crystal & space group & functional & result & experimental value \\
\hline
lithium metaniobate & P4$_{2}$/mnm & DFT (r2SCAN) & theoretical density 2.56 g/cm^3; energy above the convex hull of competing phases 386 meV atom⁻¹; atomization energy per atom 5.72 eV/atom & LiNbO3 (R3c): density = 4.7 g/cm³ (single crystal, trigonal 3m) \\
NaBeH3 & P21 & DFT (r2SCAN) & theoretical density 1.12 g/cm^3; energy above the convex hull of competing phases 7 meV atom⁻¹; atomization energy per atom 2.63 eV/atom & - \\
Na$_{2}$BiCuBr$_{6}$ & R3 & r2SCAN+rVV10 & theoretical density 4.49 g/cm^3; energy above the convex hull of competing phases 26 meV atom⁻¹; atomization energy per atom 2.87 eV/atom & - \\
cobaltous oxide & C2/m & r2SCAN+U+rVV10 & theoretical density 5.54 g/cm^3 & CoO (rock salt, Fm-3m): density = 6.438 g/cm³ (299 K, X-ray density) \\